First-principles data

* Al4Cr2Zr [I4/mmm]: DFT (r2SCAN) K_0 106 GPa
* BaCoCuO5Y [P4/nmm]: r2SCAN+U maximum spin moment within an atomic sphere 2.71 μ_B
* Fe14SiW [Cmmm]: DFT (r2SCAN) DOS(E_F) (with SOC) 0.58 per eV per atom, E_coh (SOC) 4.80 eV/atom
* C12H6N2O4Pb [Pmn21]: r2SCAN+rVV10 VB1–VB2 splitting 0.10 eV
* CGeSn [P-1]: DFT (r2SCAN) maximum magnetic moment on an individual atom 0.16 μ_B, saturation magnetic polarisation J_s 0.00 T, modulus of the electron spin polarization P(E_F) 0.00 %, min(E_non-FM) − E_FM -6 meV per magnetic atom
* MnFe6Co5 [Cmmm]: PBEsol+DMFT at 600 K with a fixed double counting, paramagnetic paramagnetic DMFT band gap 0.0 eV, maximum root-mean-square z component of the instantaneous local moment in DMFT 3.10 μ_B, DMFT long-time local moment along one axis in the paramagnetic state, maximum over sites 2.60 μ_B
* ordered ZnS0.5Se0.25Te0.25 [P3m1]: MACE-MPA-0 (machine-learned potential) formation energy -0.7 eV/atom
* Ag2HgS2Se2Sn [C2], carriers: holes: HSE06 with spin-orbit coupling where it matters, averaged at 300 K, over all directions HSE06 mean hole effective mass m_h* 0.87 m0